PET-MAD-S 1.6 (machine-learned potential) gives ordered Ga$_{0.75}$Al$_{0.25}$P (space group #160) (-1.6% uniaxial strain along [0001]) an atomic volume of 20 A^3/atom.